Calculated properties

We ran DFT (r2SCAN) on Pm$_{2}$(CN$_{2}$)S$_{2}$ in C2/m, No. 12 and found that its electron band mass is 1.10 m_0.
When Y$_{5}$C in R$\bar{3}$m, No. 166 is calculated with DFT (r2SCAN), the net magnetic moment μ is 0.00 μB per atom.
We ran r²SCAN+rVV10 on Na$_{3}$InU$_{3}$Se$_{8}$ in R$\bar{3}$m, No. 166 and found that its transport spin polarization is 76 %.
When Ag2CuSbSe4 in I-42m is calculated with r²SCAN+rVV10, the shear modulus is 13.8 GPa, the Young's modulus is 38.4 GPa, the Poisson's ratio σ is 0.39, the calculated density is 5.88 g/cc, the B is 56.4 GPa and the universal anisotropy index A^U is 0.89.
When Ti$_{3}$GaC in Pmmm, No. 47 is calculated with DFT (r2SCAN), the ΔH$_{f}$ is -0.65 eV atom⁻¹.
We ran r²SCAN+D3(BJ) on HfRuI$_{2}$Br$_{4}$ in C2/m, No. 12 and found that its volume is 31.6 Å3/atom.
When Ca$_{2}$AgPt$_{3}$ in R$\bar{3}$m, No. 166 is calculated with SCAN+rVV10, the volume is 18.5 Å3/atom.
We ran DFT (r2SCAN) on Ni$_{2}$HfGe in Cmcm, No. 63 and found that its shortest Ni–Ge distance is 2.40 Å and its shortest Hf–Ge distance is 2.71 Å.
When NiCu$_{3}$Al$_{6}$ in P3m1, No. 156 is calculated with DFT (r2SCAN), the electronic density of states near the Fermi level (within about 0.4 eV) is 0.230 states/eV per atom.
We ran r²SCAN+rVV10 on CsBeInI$_{4}$ in P2$_{1}$/m, No. 11 and found that its volume is 39.0 Å3/atom.
When the TiPtSn(110)/TiNiSn(110) heterojunction is calculated with r²SCAN+rVV10 with HSE06 band edges, the valence band offset ΔE$_{v}$ (positive if lower in TiNiSn) is 0.254 eV and the conduction band offset ΔE$_{c}$ (positive if lower in TiNiSn) is 0.864 eV.
When RhZn$_{2}$ in Fddd, No. 70 is calculated with DFT (r2SCAN), the volume is 13.6 Å3/atom.
We ran HSE06 with spin–orbit coupling on positive charge carriers (holes) in SrTi$_{2}$O$_{5}$ in C2, No. 5 and found that its S (900 K, doping 1e+18 cm⁻³) is 750 μV K⁻¹, its S (900 K, doping 1e+19 cm⁻³) is 551 μV K⁻¹, its S (900 K, doping 1e+20 cm⁻³) is 352 μV K⁻¹ and its S (900 K, doping 1e+21 cm⁻³) is 146 μV K⁻¹.
When Nb$_{2}$PtZn in Pmmm, No. 47 is calculated with DFT (r2SCAN), the B$_{0}$ is 196 GPa.
We ran hybrid DFT (HSE06) on Zn$_{2}$OSe in I$\bar{4}$2d, No. 122 and found that its HSE06 hole complexity factor is 3.8, its smallest principal hole effective mass (HSE06) is 1.00 m_0, its largest eigenvalue of the HSE06 hole effective mass tensor is 5.07 m_0, its min[E$_{VB1}$(k) − E$_{VB2}$(k)] for the top two valence bands near the VBM (HSE06) is 0.30 eV, its assured hole Fermi surface complexity factor (HSE06) is 3.8 and its assured m*$_{DOS}$,h (HSE06) is 5.21 m_0.
We ran r²SCAN+rVV10 with HSE06 band edges on a silicon vacancy in Sr$_{3}$Si$_{2}$As$_{4}$ in C2/c, No. 15 (remark: further charges may be stable) and found that its (2+/0) level relative to the valence band maximum is 0.85 eV, its (2+/0) level's depth below the conduction band minimum is 0.65 eV, its (0/2-) level relative to the valence band maximum is 1.14 eV and its (0/2-) level's depth below the conduction band minimum is 0.35 eV.